First-principles data

diffusion Monte Carlo on cohesion (with LDA's fixed nodes, against r²SCAN) run on KScO₂ (space group No. 122) finished: DMC correction to the cohesive energy = -0.08 eV/atom
diffusion Monte Carlo on cohesion (with LDA's fixed nodes, against r²SCAN+rVV10) run on anti-Ruddlesden-Popper Sr₄P₂O finished: DMC correction to the cohesive energy = -0.31 eV/atom
diffusion Monte Carlo on cohesion (with LDA's fixed nodes, against r²SCAN) run on BaAl₂Sb₂O₇ (space group No. 155) finished: DMC correction to the cohesive energy = 0.01 eV/atom